{"compound": "tetragonal Y₅Al", "space_group": "P4/mmm", "method": "r2SCAN meta-GGA", "interstitial electron count per f.u.": 0.38}
{"compound": "a-SiO₂/mostly crystalline HfO₂ interface with a 75/25 Al/W mixed-oxide layer", "method": "r2SCAN meta-GGA", "remark": "a learned potential made the glass", "ΔVt [V]": 0.065, "thickness increase [Å]": 2.552, "energy difference ΔE per cation relative to the parent oxide crystal [eV]": 0.353}
{"compound": "hexagonal La₂Si₃O₉", "space_group": "P6₃/m", "method": "BSE on r²SCAN", "X-ray linear dichroism (XLD) at the oxygen K edge [Mb]": 0.64, "energy of the first O K-edge peak below the conduction band minimum (BSE) [eV]": 1.2}
{"compound": "cubic ScRhCuIn", "space_group": "F-43m", "method": "r2SCAN meta-GGA", "wavelength of the reflectance dip [nm]": 520, "reflectance at the local minimum of the reflection spectrum [%]": 37}
{"compound": "tetragonal CuAlSe₂", "space_group": "P4₂/m", "method": "r²SCAN+rVV10", "Cu 3d electron count per atom (filled states)": 9.8, "copper 3d band centre (filled states only, valence band top at zero) [eV]": -1.15, "Al 3p electron count per atom (filled states)": 1.7, "Se 4p electron count per atom (filled states)": 4.6, "selenium 4p band centre (filled states only, valence band top at zero) [eV]": -2.86}
{"compound": "corundum-type In₂O₃", "space_group": "R-3c", "system": "Li interstitial, in the growth regime where the defect forms most readily", "method": "r²SCAN with HSE06 band edges", "midgap formation energy [eV]": -0.75}
{"compound": "Rb4YbI6", "space_group": "R-3c", "method": "r²SCAN+rVV10", "electron DOS effective mass [m_e]": 0.32, "effective density of states in the conduction band at 300 K [cm^-3]": 4.6e+18, "ΔE to next CB [eV]": 0.77, "energy spacing of the two uppermost valence bands [eV]": 0.00}
{"compound": "monoclinic K₃BS₃", "space_group": "P2₁/c", "method": "r²SCAN+rVV10", "1D u_rms(K) at 0 K [Å]": 0.067, "1D u_rms(B) at 0 K [Å]": 0.064, "1D u_rms(S) at 0 K [Å]": 0.063}
{"compound": "Cu3Au", "space_group": "P63/mmc", "method": "r2SCAN meta-GGA", "theoretical VBM–CBM gap [eV]": 0.00, "measured": "Cu3Au (phase not stated): band gap 0 eV (metallic, no gap)"}
{"compound": "tetragonal Cu₂BeSiTe₄", "space_group": "I-42m", "system": "vacancy on the Be sublattice, in the growth regime where the defect forms most readily", "method": "r²SCAN+rVV10 with HSE06 band edges", "defect formation energy ΔH_D,q (q = 0, E_F = E_V) [eV]": 0.81, "defect formation energy ΔH_D,q (q = -1, E_F = E_V) [eV]": 0.85, "defect formation energy ΔH_D,q (q = -2, E_F = E_V) [eV]": 0.99}
{"compound": "α-Ge₃N₄", "system": "C-on-N substitution, lattice site 2a (0 0 0.3), host decomposition products as atomic reservoirs", "method": "r²SCAN with HSE06 band edges", "defect formation energy ΔH_D,q (q = +1, E_F = E_V) [eV]": 0.48, "defect formation energy ΔH_D,q (q = 0, E_F = E_V) [eV]": 2.17, "defect formation energy ΔH_D,q (q = -1, E_F = E_V) [eV]": 4.44}
{"compound": "La3CuAl3Ge2", "space_group": "P-62m", "method": "r2SCAN meta-GGA", "interband imaginary permittivity ε″ at 0.5 eV": 25, "interband imaginary permittivity ε″ at 0.75 eV": 15, "interband imaginary permittivity ε″ at 1 eV": 27, "interband imaginary permittivity ε″ at 1.25 eV": 42, "interband imaginary permittivity ε″ at 1.5 eV": 29, "interband imaginary permittivity ε″ at 2 eV": 30}
{"compound": "orthorhombic Ac₂BeO₄", "space_group": "Pnma", "method": "r2SCAN meta-GGA", "mean atomic volume [Å3/atom]": 13.7}
{"compound": "HfTiP", "space_group": "P-62m", "method": "DFT (PBEsol)", "stiffness matrix element C33 [GPa]": 284.4, "stiffness matrix element C44 [GPa]": 125.3, "ν_VRH": 0.252, "polycrystalline longitudinal elastic wave velocity v_l [km/s]": 5.853, "speed of sound (shear waves, polycrystal) [km/s]": 3.371, "elastic-constant Debye temperature T_D [K]": 445.7}
{"compound": "farringtonite-type Co₃(PO₄)₂", "method": "r²SCAN+U+rVV10", "ρ [g/cm3]": 3.86, "signed distance to the hull of all other phases (positive above) [meV per atom]": 6, "measured": "density 3.8 g/cm³ (monoclinic)"}
{"compound": "trigonal Tl₃Hg₂ZnF₉", "space_group": "P-3m1", "method": "r²SCAN shifted to the HSE06 gap", "optical absorption edge at 1 μm⁻¹ (direct transitions only) [eV]": 4.93, "theoretical excess of the optical onset over the energy gap [eV]": 0.71, "optical absorption edge at 10 μm⁻¹ (direct transitions only) [eV]": 5.41, "α_dir(589 nm) [per μm]": 0.00, "ideal PCE at 0.5 μm absorber thickness (direct transitions only) [%]": 0.0}
{"compound": "cubic NdSe(100)/tetragonal HgCdTe₂(001) [zincblende (100)]", "method": "r²SCAN+rVV10 with HSE06 band edges", "remark": "this method failed a lab check: a barrier's change between two metals on one substrate; 4f levels left out", "n-type Schottky barrier height [eV]": -0.57, "p-type Schottky barrier height [eV]": 1.00}
{"compound": "trigonal BaAgIrF₆", "space_group": "P312", "method": "HSE06 hybrid DFT", "theoretical VBM–CBM gap [eV]": 3.79}
{"compound": "AgHg2AlTe4", "space_group": "I-42m", "system": "electrons", "method": "HSE06 with spin–orbit coupling", "thermoelectric power (TEP) at 600 K with doping of 1e+18 per cubic centimetre [μV/K]": -261, "thermoelectric power (TEP) at 600 K with doping of 1e+19 per cubic centimetre [μV/K]": -108}
{"compound": "monoclinic PbCrO₄", "method": "PBE+U", "ΔE_f [eV per atom]": -1.76, "measured": "formation enthalpy -217.7 kcal/mol (298 K)"}
{"compound": "tetragonal Y₅Ni₂Te", "space_group": "I4/mcm", "method": "r2SCAN meta-GGA", "Fermi-level DOS including spin-orbit effects [per eV per atom]": 0.77}
{"compound": "monoclinic AuAsO₄", "space_group": "C2/c", "system": "Si-on-As substitution", "method": "r²SCAN with HSE06 band edges", "(0/-1) CTL above the VBM [eV]": 1.58, "(0/-1) CTL below the CBM [eV]": 2.13}
{"compound": "tetragonal Hf₂Ti₃Si₄", "space_group": "P4₁2₁2", "method": "r2SCAN meta-GGA", "theoretical VBM–CBM gap [eV]": 0.00}
{"compound": "C18H24CdN10O6", "space_group": "P-1", "system": "holes", "method": "r²SCAN with spin–orbit coupling", "remark": "The holes are so heavy that they may hop rather than move in bands, which the calculation assumes", "thermoelectric power (TEP) at 300 K with doping of 1e+18 per cubic centimetre [μV/K]": 663, "thermoelectric power (TEP) at 300 K with doping of 1e+19 per cubic centimetre [μV/K]": 464, "thermoelectric power (TEP) at 300 K with doping of 1e+20 per cubic centimetre [μV/K]": 267}
{"compound": "tetragonal Mg₅Ge₃", "space_group": "I4/mcm", "method": "r2SCAN meta-GGA", "partial DOS of Ge 4s states at E_F per eV and Ge atom": 0.024, "partial DOS of Ge 4p states at E_F per eV and Ge atom": 0.56}
{"compound": "trigonal MgGaAt₅", "space_group": "P-3m1", "method": "r²SCAN+rVV10", "ρ [g/cm3]": 5.65, "signed distance to the hull of all other phases (positive above) [meV per atom]": 204, "N(E_F) [per eV per atom]": 0.27}
{"compound": "monoclinic Nb₄CS₅", "space_group": "C2/m", "method": "r2SCAN meta-GGA", "C46 [GPa]": -9.8}
{"compound": "cubic CdS(110) on top of monoclinic Cu₂SiS₃(010)", "method": "r²SCAN+rVV10", "interfacial work of separation [J/m2]": 0.49, "minimum atom–atom distance between film and substrate [Å]": 2.22, "interface dipole potential step ΔV [eV]": -0.48}
{"compound": "CaScH5", "space_group": "C2/c", "method": "r2SCAN meta-GGA", "magnitude of e²qQ/h at the Sc site [MHz]": 17.1, "highest NQR transition frequency for Sc [MHz]": 3.65}
{"compound": "tetragonal Sr₂PtZn₃Ga₄", "space_group": "P-4m2", "method": "r2SCAN meta-GGA", "ΔE_f [eV per atom]": -0.51}
{"compound": "CuSeO4", "space_group": "C2221", "method": "r2SCAN meta-GGA", "site-projected magnetic moment of Cu [μ_B]": 0.70, "measured": "CuSeO4 (Pnma): ordered moment 0.9 μB (for Cu, 7.2 K)"}
{"compound": "orthorhombic Mg₈B₅N₁₀I", "space_group": "Imma", "system": "vacancy on the I sublattice", "method": "r²SCAN with HSE06 band edges", "(+1/0) CTL above the VBM [eV]": 2.97, "(+1/0) CTL below the CBM [eV]": 0.96, "(0/-1) CTL above the VBM [eV]": 3.86, "(0/-1) CTL below the CBM [eV]": 0.07}